YPdAs in P-62m / r²SCAN / magnetic moment: 0.00 μB per atom